Calculated properties

We ran PBE+D3(BJ) on WReS3Se in P3m1 and found that its unit cell volume is 107.6 Å³ and its number of formula units Z is 1.

We ran PBEsol on Cs$_2$SnF$_6$ in Fm$\bar{3}$m and found that its unit cell volume (Z = 4) is 756.7 Å³.

We ran r2SCAN+D4 on BiAsO$_3$ in P$\bar{1}$ and found that its unit cell volume (10 atoms) is 154.2 Å³.

When KNaLiVTe$_4$ in I$\bar{4}$ is calculated with r2SCAN, the unit cell volume (Z = 2) is 553.4 Å³ and the volume per atom is 34.59 Å³.

When BaSrZr$_2$O$_6$ in P4/mmm is calculated with rigid-ion Morse (force field), the unit cell volume (10 atoms) is 145.8 Å³.

We ran PBE on matlockite-type BaFBr and found that its unit cell volume is 156.7 Å³, its number of formula units Z is 2 and its volume per atom is 26.12 Å³.

We ran rev-vdW-DF2 on Fe2VSn in Fm-3m and found that its unit cell volume is 212.8 Å³ and its number of formula units Z is 4.

We ran r2SCAN on ScSbO$_4$ in P2/c and found that its unit cell volume (12 atoms) is 139.9 Å³ and its volume per atom is 11.66 Å³.

When InGaSe2 in P3m1 is calculated with r2SCAN+D3(BJ), the unit cell volume is 215.5 Å³ and the number of formula units Z is 2.

We ran HSE06+D3 on Cd$_4$TeSe$_2$S in I$\bar{4}$2m and found that its unit cell volume is 450.7 Å³ and its number of atoms in the cell is 16.

We ran PBE on rock-salt SnSe and found that its unit cell volume (8 atoms) is 228.3 Å³.

When CrB-type YSi is calculated with PBE, the unit cell volume (Z = 4) is 173.4 Å³.